Simulation summary

Ir₃PtSn₈ [Pm3̄m] / PBEsol / ΘD (elastic) 226.8 K
Cd₆S₃Se₂Te [C2/m] / PBEsol / ΘD (elastic) 257.7 K
AlFe₂Mn₄Pb [I4/mmm] / HSE06 (remark: doubtful) / ΘD (elastic) 340.1 K
TaW5 [Cmmm] / PBEsol / ΘD (elastic) 359.3 K
BeCdSeTe [I2₁2₁2₁] / r²SCAN / ΘD (elastic) 250.7 K
HfRuZr [I4mm] / PBEsol / ΘD (elastic) 317.1 K
ordered Mg₀.₅Cd₀.₅SnP₂ [I4̄] / PBEsol / ΘD (elastic) 294.9 K
ordered Mg₀.₂Cd₀.₆Hg₀.₂Te [R3m] / PBEsol / ΘD (elastic) 157.3 K
GaNaO₄Sn [I4̄] / PBEsol / ΘD (elastic) 277.5 K
AlLaZn [C2/m] / r²SCAN / ΘD (elastic) 315.0 K
CdHf₂Mo [P4/mmm] / PBEsol / ΘD (elastic) 254.3 K
Cs₂PbSe₆Sn [P1] / PET-OMAD-S (machine-learned potential) / ΘD (elastic) 121.4 K
GeMo₂NbSiZr [Pm], 1 + 1 superlattice / PET-MAD-S 1.6 (machine-learned potential) / ΘD (elastic) 448.2 K
BeMgTe₄Zn₂ [P3m1] / PBEsol / ΘD (elastic) 222.4 K